Computed values

CaO₅Ti₂ (#55), vacant titanium site, atomic position 4e: 0, 0, 0.24 by HSE06 hybrid DFT (remark: further charges may be stable) → E_c − ε(+4/+3) 4.10 eV, ε(+3/+2) − E_v 1.02 eV, E_c − ε(+3/+2) 3.27 eV, ε(+2/0) − E_v 1.69 eV, E_c − ε(+2/0) 2.60 eV
Pd3PtAl3Si (R3) by r2SCAN meta-GGA → DOS(E_F) (with SOC) 0.22 per eV per atom
C16H14BrNO4 (P21) by r2SCAN+rVV10 → E above hull 285 meV atom⁻¹, cohesive energy E_c 5.01 eV atom⁻¹, theoretical density 1.78 g/cm³
AuInTi (#216), 300 K by r2SCAN meta-GGA → κ_L 13 W/m-K, lattice contribution to thermal conductivity in the isotopically pure limit 13 W/m-K, κ_L at 100 nm grain size 5.5 W/m-K, lattice contribution to the thermal diffusivity 6.9 mm²/s, isochoric volumetric heat capacity 1.90 MJ/(m³ K), heat-capacity-weighted mean anharmonic linewidth relative to frequency (%) 0.81
Li3Nd2HoS6 (C2/m) by r2SCAN meta-GGA → formation enthalpy -2.07 eV atom⁻¹
Ni₅O₈ (#166) by r2SCAN+U → rms vibrational amplitude of nickel in the c direction at 298 K 0.068 Å, root mean square atomic displacement (Ni, ⊥ c, 298 K) 0.055 Å, rms vibrational amplitude of oxygen in the c direction at 298 K 0.073 Å, root mean square atomic displacement (O, ⊥ c, 298 K) 0.065 Å
Si₂WZr₂ (#127), (100) surface plane, outermost layer a half-occupied layer of W, subsurface Si by r2SCAN meta-GGA → scalar surface stress ½ Tr f (positive if tensile) 1.2 N/m
face-centered cubic Ag(111) deposited on orthorhombic CsS(011) by r2SCAN+rVV10 → minimum atom–atom distance between film and substrate 3.00 Å, interfacial dipole 2.10 eV
amorphous Fe56Nb16Si16Ta12 by r2SCAN meta-GGA (remark: a learned potential made the glass) → harmonic lattice specific heat C_V at 500 K 0.333 J/(g K), harmonic lattice specific heat C_V at 600 K 0.337 J/(g K)
chalcopyrite AlCuS₂ (#122), mobile electrons by r2SCAN + SOC → maximum power factor divided by relaxation time at room temperature 9.6 ×10¹⁰ W/(m K² s), maximum power factor divided by relaxation time at 600 K 30 ×10¹⁰ W/(m K² s), maximum power factor divided by relaxation time at 900 K 55 ×10¹⁰ W/(m K² s)
Ba₄KOSb₃ (#140) by r2SCAN+rVV10 → ΔE(VB1–VB2) 0.00 eV
NiTaTe₂ (#53) by r2SCAN+rVV10 → principal component of the electric field gradient at the nickel site 1.47 ×10²¹ V/m², asymmetry parameter of the electric field gradient at Ni 0.51, magnitude of the Ni quadrupole coupling constant 5.74 MHz, maximum nickel nuclear quadrupole resonance (NQR) frequency 2.99 MHz, principal component of the electric field gradient at the tantalum site 17.3 ×10²¹ V/m², asymmetry parameter of the electric field gradient at Ta 0.12
MgInGaO4 (R3m) by r2SCAN meta-GGA → modulus of elasticity in shear 67 GPa, modulus of elasticity 177 GPa
Cu₃SbSe₄ (#121), neutral vacant copper site, Wyckoff 2a, (x, y, z) = (0, 0, 0), Cu-rich chemical potentials by r2SCAN meta-GGA → unrelaxed defect formation energy 0.57 eV, change in net magnetic moment 0.0 μ_B
W4Mo3 (I4/mmm) by r2SCAN meta-GGA → volume per atom 15.8 Å³ per atom
GeOSc (#129) by r2SCAN meta-GGA → bulk modulus B_0 108 GPa